We ran r2SCAN on monoclinic Cs$_2$F$_6$KNa$_3$ in #5 and found that its ρ is 3.618 g/cc, its mean nearest-neighbour distance is 2.393 Å, its lattice constant a is 6.113 Å, its b-axis length is 12.18 Å, its unit-cell parameter c is 6.121 Å and its conventional unit-cell parameter β is 100.6 degrees.